[r2SCAN+rVV10] PbHf2O6 (space group P42/mnm), (111) surface (remark: may be polar): surface energy = 1.61 J/m²
[r²SCAN] MgPd3Al9 (space group C2/m): electrons per atom (filled shells, Pd 4d) = 9.3, band centre from the Fermi level (filled shells, Pd 4d) = -4.56 eV, electrons per atom (filled shells, Al 3p) = 2.3, band centre from the Fermi level (filled shells, Al 3p) = -4.26 eV